{"compound": "BiCd2O6P", "space_group": "No. 36", "method": "r²SCAN", "electron band mass [m_e]": 1.10}